First-principles data

r2SCAN+rVV10 run on hexagonal molybdenum disulfide (0001) on top of rhombohedral lanthanum aluminate (10-14), coincidence cell 3 finished: ideal work of separation = 0.387 J/m², shortest interfacial contact distance = 2.87 angstrom, interface dipole (ID) = 0.0134 eV
r2SCAN shifted to the HSE06 gap run on potassium metagallate (space group Pbca, no. 61) finished: energy at which direct absorption first reaches 1 per micrometre = 5.01 eV, calculated optical absorption onset relative to Eg = 0.03 eV, energy at which direct absorption first reaches 10 per micrometre = 5.52 eV, α_direct at λ = 589 nm = 0.00 per μm, ideal solar cell efficiency for a 0.5 μm thick absorber with direct absorption only = 0.0 %